Calculated properties

r2SCAN+rVV10 run on lanthanum zirconium tantalum oxide LaZrTa3O11 (P6_322, #182) finished: unit-cell volume (Z = 2) = 428.5 Å³
r2SCAN+rVV10 run on Bi10Te3 (R-3m) finished: unit cell volume (hexagonal axes, 39 atoms) = 1377 Å³, volume per atom = 35.32 Å³
PET-OMat-S (machine-learned potential) run on Ti2CrWC4 (R-3m) finished: unit cell volume (hexagonal axes) = 236.4 Å³, number of atoms in the cell = 24
DFT-PBEsol run on potassium lanthanum hafnium oxide KLaHf2O6 (Pmm2, #25) finished: cell volume V = 136.4 Å³, number of atoms in the cell = 10
PET-MAD-S 1.6 (machine-learned potential) run on strontium calcium hydride SrCaH4 (Pmc2_1, #26) finished: unit cell volume (12 atoms) = 159.6 Å³
DFT-PBEsol run on thallium vanadium fluoride Tl2VF6 (Fm-3m, #225) finished: unit cell volume (36 atoms) = 612.4 Å³
SevenNet-0 (machine-learned potential) run on Ca2TiZrO6 (P4/mmm) finished: cell volume V = 130.8 Å³, number of formula units Z = 1
DFT-PBE run on magnesium zinc oxide Mg3ZnO4 (Imma, #74) finished: unit-cell volume = 311.8 Å³, number of atoms in the cell = 32, volume per atom = 9.742 Å³
DFT-PBEsol run on CaPt4Ag intermetallic (F-43m, #216) finished: unit cell volume = 419.2 Å³, number of formula units Z = 4, volume per atom = 17.47 Å³
DFT-r2SCAN run on Rh2GeSi (P2_1/m, #11) finished: conventional cell volume = 114.9 Å³, number of atoms in the cell = 8
DFT-PBEsol run on HgMg3S3Se (P3m1, #156) finished: cell volume V = 193.0 Å³, number of formula units Z = 1
DFT-r2SCAN run on potassium manganese phosphide K2MnP2 (Ibam, #72) finished: unit cell volume = 553.8 Å³, number of atoms in the cell = 20
r2SCAN+rVV10 run on Ba6N2Te3 (R-3c, #167) finished: cell volume V (hexagonal axes) = 2229 Å³, number of formula units Z = 6
DFT-HSE06 run on Zr3TeSe2 (R32, #155) finished: unit-cell volume (hexagonal axes) = 380.4 Å³, number of atoms in the cell = 18
DFT-r2SCAN run on zirconium titanium nitride ZrTi5N4 (C2/m, #12) finished: cell volume (20 atoms) = 238.0 Å³
DFT-r2SCAN run on CsAg2VSe3S (P1, #1) finished: unit-cell volume (Z = 1) = 260.3 Å³
bond-order (force field) run on wurtzite ZnTe (P6_3mc, #186) finished: cell volume (Z = 2) = 109.6 Å³
PET-MAD-S 1.6 (machine-learned potential) run on Zn6Sb3As (R-3m) finished: cell volume (hexagonal axes, 30 atoms) = 703.6 Å³
r2SCAN+rVV10 run on Ca8LaPt6 intermetallic (R-3, #148) finished: unit-cell volume (hexagonal axes) = 1130 Å³, number of formula units Z = 3, volume per atom = 25.11 Å³
DFT-r2SCAN run on rubidium dysprosium oxide RbDyO2 (R-3m, #166) finished: conventional cell volume (hexagonal axes, Z = 3) = 205.2 Å³
DFT-HSE06 run on KRhSe2 (P-3m1) finished: unit cell volume (4 atoms) = 91.80 Å³
AM05 run on Na3Ba2CaP2As (Amm2, #38) finished: unit cell volume (18 atoms) = 482.0 Å³
SG4 run on aluminum tantalum oxide AlTaO4 (Cmmm, #65) finished: unit cell volume (Z = 2) = 124.0 Å³
DFT-PBEsol run on YAg5 (P6/mmm) finished: unit cell volume = 117.5 Å³, number of atoms in the cell = 6